Simulation summary

[r²SCAN] Ba1 F1 Sc1 Se2 in P4/mmm, no. 123, absolute temperature 600 K: phonon frequency at 50% of cumulative κ_lat (grain size 100 nm) = 137 cm⁻¹, phonon frequency at 90% of cumulative κ_lat (grain size 100 nm) = 248 cm⁻¹